Simulation summary

Task: estimate the r²SCAN result for V2BeH6 (space group No. 71).
Answer: unit cell volume (Z = 2) 107.1 Å³ and volume per atom 5.950 Å³

Task: estimate the PET-OMat-S (machine-learned potential) result for Hf2ZrCN2 (space group No. 164).
Answer: cell volume 72.77 Å³, number of formula units Z 1 and volume per atom 12.13 Å³

Task: estimate the r²SCAN result for potassium metagallate (KGaO2) (space group No. 194).
Answer: volume of the unit cell (8 atoms) 96.29 Å³

Task: estimate the r²SCAN result for c-boron nitride.
Answer: cell volume (Z = 4) 47.17 Å³

Task: estimate the r2SCAN+rVV10 result for PrNd6Se8 (space group No. 225).
Answer: unit-cell volume (60 atoms) 1673 Å³

Q: What does r2SCAN+U+rVV10 give for Cs2NiGeBr6 (space group No. 225)?
A: The volume of the conventional unit cell is 1220 Å³, the number of atoms in the cell is 40 and the volume per atom is 30.49 Å³.

Q: What does r²SCAN give for InZr6Al (space group No. 123)?
A: The volume of the unit cell is 172.8 Å³ and the number of formula units Z is 1.

Q: What does GGA-PBEsol give for TaNb2P3 (space group No. 9)?
A: The volume of the conventional unit cell is 372.6 Å³ and the number of formula units Z is 4.

Q: What does LAK give for HfPdAgGa (space group No. 216)?
A: The unit cell volume is 283.4 Å³ and the number of formula units Z is 4.

Q: What does r²SCAN give for TaNi14Sn (space group No. 123)?
A: The volume of the conventional unit cell is 182.9 Å³, the number of formula units Z is 1 and the volume per atom is 11.43 Å³.

Task: estimate the RPBE result for MgZn2O3 (space group Cm).
Answer: unit-cell volume 308.2 Å³ and number of formula units Z 4

Q: What does GGA-PBE give for Ba3Ti2SnO9 (space group No. 65)?
A: The unit-cell volume is 405.1 Å³ and the number of formula units Z is 2.

Q: What does r²SCAN give for AgAlF6 (space group No. 148)?
A: The unit cell volume (hexagonal axes) is 283.3 Å³ and the number of formula units Z is 3.

Task: estimate the PET-OMat-S (machine-learned potential) result for Nb3CS2 (space group No. 164).
Answer: unit cell volume 177.1 Å³ and number of formula units Z 2

Q: What does r²SCAN give for Co4Ga3Ge (space group No. 146)?
A: The unit-cell volume (hexagonal axes) is 292.3 Å³ and the number of atoms in the cell is 24.

Task: estimate the SevenNet-0 (machine-learned potential) result for LaPtAs (space group No. 109).
Answer: volume of the unit cell 276.1 Å³, number of formula units Z 4 and volume per atom 23.00 Å³

Task: estimate the GGA-PBEsol result for ordered Mg0.4Zn0.6O (space group No. 119).
Answer: cell volume V 237.3 Å³, number of atoms in the cell 20 and volume per atom 11.87 Å³

Q: What does GGA-PBE give for YFe2Co2 (space group No. 139)?
A: The cell volume V (Z = 2) is 151.0 Å³.

Task: estimate the GGA-PBE result for Ga3Al (space group No. 123).
Answer: unit-cell volume 72.75 Å³ and number of formula units Z 1

Task: estimate the SevenNet-l3i5 (machine-learned potential) result for La2AuO4 (space group I4/mmm).
Answer: cell volume 220.1 Å³ and number of formula units Z 2

Task: estimate the SevenNet-0 (machine-learned potential) result for Ba2HfZrO6 (space group No. 225).
Answer: cell volume 604.5 Å³ and number of formula units Z 4

Q: What does optPBE-vdW give for Ge4Se3Te (space group No. 6)?
A: The volume of the unit cell is 213.4 Å³ and the number of formula units Z is 1.

Q: What does r²SCAN give for SrPd5Pt3TlSi8 (space group No. 6)?
A: The unit cell volume is 322.9 Å³ and the number of formula units Z is 1.

Q: What does r²SCAN give for MgIn2SiP4 (space group No. 31)?
A: The volume of the unit cell is 372.3 Å³ and the number of formula units Z is 2.

Q: What does GFN1-xTB (tight binding) give for PbGe9 (space group No. 44)?
A: The unit-cell volume (Z = 2) is 514.6 Å³ and the volume per atom is 25.73 Å³.

Task: estimate the r²SCAN result for PtAu (space group No. 123).
Answer: volume of the conventional unit cell 32.77 Å³ and number of atoms in the cell 2

Q: What does GGA-PBE give for TmIn3 (space group No. 221)?
A: The unit cell volume (4 atoms) is 98.84 Å³.

Q: What does PET-OMat-S (machine-learned potential) give for Be12Zr (space group No. 139)?
A: The unit-cell volume (26 atoms) is 236.0 Å³.

Task: estimate the r2SCAN+U result for CsNp(AsO4)2 (space group P-3).
Answer: cell volume (12 atoms) 228.0 Å³

Q: What does r²SCAN give for Mo2RuNi (space group No. 65)?
A: The unit cell volume is 110.4 Å³, the number of atoms in the cell is 8 and the volume per atom is 13.80 Å³.

Task: estimate the MEAM (force field) result for MnFeCo (space group No. 107).
Answer: unit cell volume (6 atoms) 69.93 Å³ and volume per atom 11.66 Å³

Task: estimate the PET-OMat-S (machine-learned potential) result for TiNbSi2 (space group No. 25).
Answer: cell volume V (Z = 1) 61.86 Å³